{"compound": "InSiTe₃", "space_group": "P3̄1m", "system": "carriers: electrons", "method": "PBEsol, with the gap widened to HSE06's", "high-frequency dielectric constant with the band gap corrected to the HSE06 value": 11.8, "static dielectric constant with the band gap corrected to the HSE06 value": 19.0}
{"compound": "Pt₄IrFe₃", "space_group": "Pmma", "method": "r2SCAN", "Fe 3d partial density of states at the Fermi level per eV per Fe atom": 0.47, "Ir 5d partial density of states at the Fermi level per eV per Ir atom": 1.02, "Pt 5d partial density of states at the Fermi level per eV per Pt atom": 0.37}
{"compound": "RuCuCaSi₂", "space_group": "I4̄m2", "method": "WC", "remark": "doubtful: it includes the strain energy of another functional's geometry", "E_form [eV per atom]": -0.5}
{"compound": "Co3Ag2Ni3", "space_group": "P3m1", "method": "EAM (force field)", "frequency of the lowest Γ-point optical mode (negative values denote imaginary frequencies) [cm⁻¹]": 35.65}
{"compound": "Zr8O3N2", "space_group": "C2/m", "method": "r2SCAN", "average Bader charge of Zr [e]": 1.03, "average Bader charge of O [e]": -1.49, "average Bader charge of N [e]": -1.89}
{"compound": "ScAs3S6", "space_group": "P21/m", "method": "r²SCAN+rVV10", "splitting of the top two valence bands [eV]": 0.47}
{"compound": "VZn₂O₄", "space_group": "Imma", "method": "GW (G0W0 from r²SCAN)", "calculated E_gap [eV]": 1.6}
{"compound": "RuHCl₅", "space_group": "C2/c", "method": "r²SCAN+rVV10 shifted to the HSE06 gap", "calculated absorption onset relative to the band gap [eV]": 0.11, "optical absorption edge at 10 μm⁻¹ (direct transitions only) [eV]": 2.45, "direct optical absorption coefficient α at λ = 589 nm [per μm]": 7.7, "theoretical maximum power conversion efficiency of a 0.5 μm thick solar cell from direct absorption [%]": 21.3}
{"compound": "Al₃GaSbPAs₂", "space_group": "Imm2", "system": "Imm2 chemical order, 100% hetero-pairs", "method": "PBEsol", "mean atomic volume [A^3/atom]": 24}
{"compound": "Nb₄O₅ (201) on Al₅C₃N (0001)", "method": "r²SCAN+rVV10", "shortest nearest-neighbor distance across the interface [Å]": 1.79, "potential step due to the interface dipole [eV]": 0.50}
{"compound": "CdPb₃Se₄", "space_group": "C2/m", "method": "HSE06", "mean atomic volume [A^3/atom]": 28}
{"compound": "Y2ZrNbN4", "space_group": "P2/m", "method": "r2SCAN", "imaginary part of the dielectric constant due to interband transitions at 0.5 eV": 41, "imaginary part of the dielectric constant due to interband transitions at 0.75 eV": 22, "imaginary part of the dielectric constant due to interband transitions at 1 eV": 20, "imaginary part of the dielectric constant due to interband transitions at 1.25 eV": 21, "imaginary part of the dielectric constant due to interband transitions at 1.5 eV": 11, "imaginary part of the dielectric constant due to interband transitions at 2 eV": 4.7}